- Na2SbBr5 [C2, no. 5]: r2SCAN+rVV10 shifted to the HSE06 gap refractive index at 589 nm nearly normal to the bc plane 2.18, n at 589 nm along the indicatrix axis 5° from the crystallographic c axis 2.24, refractive index along the b axis at 589 nm 4.30